LDA gives V2S (P4/nmm) a volume of the unit cell of 78.99 Å³, a number of atoms in the cell of 6 and a volume per atom of 13.17 Å³.
r²SCAN predicts that CaHg2O3 (P-1) has a cell volume (Z = 2) of 203.6 Å³.
GGA-PBEsol gives MoW2Co (Ama2) a volume of the conventional unit cell of 229.1 Å³, a number of formula units Z of 4 and a volume per atom of 14.32 Å³.
PBE+D3(BJ) gives AgO4I (I-42m) a volume of the unit cell of 193.1 Å³ and a number of atoms in the cell of 12.
r²SCAN gives Mg3S2Se (P3m1) a volume of the conventional unit cell (Z = 2) of 286.2 Å³ and a volume per atom of 23.85 Å³.
GGA-PBEsol predicts that CaNi4Sb2 (I4/mcm) has a cell volume (28 atoms) of 445.9 Å³.
r²SCAN+D3(BJ) predicts that 1T-zirconium disulfide has a unit cell volume of 68.09 Å³, a number of formula units Z of 1 and a volume per atom of 22.70 Å³.
AM05 gives RuNi3Al4 (P4/mmm) a unit-cell volume of 97.08 Å³, a number of formula units Z of 1 and a volume per atom of 12.13 Å³.
r²SCAN gives Ni3Sn5Sb (P2/m) a unit cell volume of 373.9 Å³ and a number of atoms in the cell of 18.
r²SCAN gives Ca6Pd3Pt (P2_1/m) a unit-cell volume (Z = 2) of 532.4 Å³.
r²SCAN predicts that KHf7NbC2N8 (Pm) has a unit-cell volume (Z = 1) of 263.5 Å³.
GGA-PBE predicts that CuFePt2F12 (P-1) has a volume of the conventional unit cell (16 atoms) of 220.9 Å³.